Simulation summary

When NiFeGe [#11] is calculated with r²SCAN, the Fe 3d electron count per atom (filled states) is 6.8, the DOS-weighted average of E − EF over occupied Fe 3d states is -2.95 eV, the Ni 3d electron count per atom (filled states) is 8.9, the DOS-weighted average of E − EF over occupied Ni 3d states is -2.28 eV, the Ge 4s electron count per atom (filled states) is 1.5 and the DOS-weighted average of E − EF over occupied Ge 4s states is -9.61 eV.
We ran r2SCAN+rVV10 on SnO [Pbcm] and found that its Sn 5s electron count per atom (filled states) is 1.5, its centre of gravity of the occupied Sn 5s states with respect to the top of the valence band is -4.59 eV, its Sn 5p electron count per atom (filled states) is 1.3, its centre of gravity of the occupied Sn 5p states with respect to the top of the valence band is -3.27 eV, its O 2p electron count per atom (filled states) is 5.0 and its centre of gravity of the occupied O 2p states with respect to the top of the valence band is -3.94 eV.
When In2FeSc [#63] is calculated with r²SCAN, the Sc 3d electron count per atom (filled states) is 1.8, the DOS-weighted average of E − EF over occupied Sc 3d states is -1.61 eV, the Fe 3d electron count per atom (filled states) is 6.7, the DOS-weighted average of E − EF over occupied Fe 3d states is -2.51 eV, the In 5s electron count per atom (filled states) is 1.1 and the DOS-weighted average of E − EF over occupied In 5s states is -6.12 eV.
When PtLa2P2 [#194] is calculated with r²SCAN, the P 3p electron count per atom (filled states) is 3.8 and the DOS-weighted average of E − EF over occupied P 3p states is -2.72 eV.